Computed values

potassium silver plutonium oxide (K<sub>3</sub>AgPu<sub>2</sub>O<sub>9</sub>) in P-3m1 was studied in r2SCAN+U, where its distance to the convex hull equals 74 meV per atom and its mass per unit volume equals 6.25 g/cm³.

Within r2SCAN+rVV10, ordered Ba<sub>0.5</sub>Ca<sub>0.5</sub>I<sub>2</sub> in P2/m is found to have a distance to the convex hull of 70 meV per atom, a cohesive energy of 3.61 eV per atom, a mass per unit volume of 4.16 g/cm³ and a formation energy per atom including spin-orbit coupling of -1.885 eV per atom.

Within r²SCAN, Li<sub>2</sub>CdSiS<sub>4</sub> in Pmn2<sub>1</sub> is found to have a distance to the convex hull of 0.0 meV per atom, a cohesive energy of 3.73 eV per atom and a mass per unit volume of 2.84 g/cm³. In experiments on it, the density is 2.88 g/cm³ (orthorhombic, X-ray density).

cesium bismuth bromide (Cs<sub>2</sub>BiBr<sub>5</sub>) in Pnma was studied in r2SCAN+rVV10, where its distance to the convex hull equals 25 meV per atom, its cohesive energy equals 2.93 eV per atom, its mass per unit volume equals 4.91 g/cm³ and its formation energy per atom including spin-orbit coupling equals -1.439 eV per atom.

Within r2SCAN+rVV10, titanium tin chloride (TiSnCl<sub>6</sub>) in C2/m is found to have a distance to the convex hull of 45 meV per atom, a cohesive energy of 3.63 eV per atom, a mass per unit volume of 3.04 g/cm³ and a formation energy per atom including spin-orbit coupling of -1.594 eV per atom.

Within r²SCAN, scheelite-type OsRbO4 is found to have a distance to the convex hull of 0.0 meV per atom, a cohesive energy of 4.77 eV per atom, a mass per unit volume of 4.97 g/cm³ and a formation energy per atom including spin-orbit coupling of -1.396 eV per atom.

Within r²SCAN, radium neptunium nitride (Ra<sub>2</sub>NpN<sub>3</sub>) in Cmme is found to have a distance to the convex hull of 0.0 meV per atom, a cohesive energy of 4.61 eV per atom, a mass per unit volume of 9.04 g/cm³ and a formation energy per atom including spin-orbit coupling of -1.024 eV per atom.

potassium silver iron fluoride (K<sub>2</sub>AgFeF<sub>6</sub>) in R-3 was studied in r2SCAN+U, where its distance to the convex hull equals 6 meV per atom and its mass per unit volume equals 3.83 g/cm³.

Li2Ti2Pt2GaAl in P-4m2 was studied in r²SCAN, where its distance to the convex hull equals 0.0 meV per atom, its cohesive energy equals 4.69 eV per atom, its mass per unit volume equals 8.72 g/cm³ and its formation energy per atom including spin-orbit coupling equals -0.897 eV per atom.

Within r2SCAN+U+rVV10, potassium silver manganese chloride (K<sub>3</sub>AgMn<sub>2</sub>Cl<sub>8</sub>) in P-3m1 is found to have a distance to the convex hull of 95 meV per atom and a mass per unit volume of 2.59 g/cm³.

cadmium manganese niobium oxide (Cd<sub>2</sub>MnNbO<sub>6</sub>) in C2/m was studied in r2SCAN+U, where its distance to the convex hull equals 37 meV per atom and its mass per unit volume equals 6.65 g/cm³.

NaVP2Se6 in #5 was studied in r2SCAN+rVV10, where its distance to the convex hull equals 0.0 meV per atom, its cohesive energy equals 3.52 eV per atom and its mass per unit volume equals 4.15 g/cm³.

Within r2SCAN+U+rVV10, FeSO<sub>4</sub>·4H<sub>2</sub>O in P2<sub>1</sub>/c is found to have a distance to the convex hull of 0.0 meV per atom and a mass per unit volume of 2.40 g/cm³. Experimentally, it has a density of 2.28 g/cm³ (rozenite, calculated from X-ray cell).

Mg<sub>3</sub>Cd<sub>2</sub>O<sub>4</sub>(OH)<sub>2</sub> in P-3m1 was studied in r2SCAN+rVV10, where its distance to the convex hull equals 45 meV per atom, its cohesive energy equals 4.32 eV per atom and its mass per unit volume equals 5.07 g/cm³.

thallium cobalt bromide (Tl<sub>2</sub>Co<sub>3</sub>Br<sub>8</sub>) in C2/m was studied in r2SCAN+U+rVV10, where its distance to the convex hull equals 51 meV per atom, its mass per unit volume equals 5.28 g/cm³ and its formation energy per atom including spin-orbit coupling equals -0.684 eV per atom.

Within r2SCAN+rVV10, BaGa2Te4 in Cccm is found to have a distance to the convex hull of 0.0 meV per atom, a cohesive energy of 3.55 eV per atom, a mass per unit volume of 5.35 g/cm³ and a formation energy per atom including spin-orbit coupling of -0.924 eV per atom.

Within r2SCAN+rVV10, (NO2)RhF6 in P2/m is found to have a distance to the convex hull of 0.0 meV per atom, a cohesive energy of 3.38 eV per atom and a mass per unit volume of 3.58 g/cm³.

C<sub>18</sub>H<sub>34</sub>N<sub>4</sub>NiO<sub>14</sub> in P-1 was studied in r2SCAN+rVV10, where its distance to the convex hull equals 92 meV per atom, its cohesive energy equals 4.57 eV per atom and its mass per unit volume equals 1.60 g/cm³.

Li<sub>3</sub>FeV(PO<sub>4</sub>)<sub>2</sub>(OH)<sub>2</sub> in P1 was studied in r2SCAN+U, where its distance to the convex hull equals 38 meV per atom and its mass per unit volume equals 3.17 g/cm³.

PbInTiBr6 in P1 was studied in r2SCAN+U+rVV10, where its distance to the convex hull equals 27 meV per atom, its mass per unit volume equals 5.11 g/cm³ and its formation energy per atom including spin-orbit coupling equals -1.096 eV per atom.

strontium chromium nitride (Sr<sub>5</sub>CrN<sub>5</sub>) in C2/m was studied in r²SCAN, where its distance to the convex hull equals 2 meV per atom, its cohesive energy equals 4.28 eV per atom and its mass per unit volume equals 3.96 g/cm³.

Within r2SCAN+rVV10, potassium indium chloride (KInCl<sub>4</sub>) in Pnna is found to have a distance to the convex hull of 31 meV per atom, a cohesive energy of 3.21 eV per atom and a mass per unit volume of 2.77 g/cm³.

Within r2SCAN+U, MgFeInO4 in Imma is found to have a distance to the convex hull of 54 meV per atom and a mass per unit volume of 5.32 g/cm³.

SrCd2F6 in P-31m was studied in r²SCAN, where its distance to the convex hull equals 77 meV per atom, its cohesive energy equals 4.02 eV per atom and its mass per unit volume equals 4.74 g/cm³.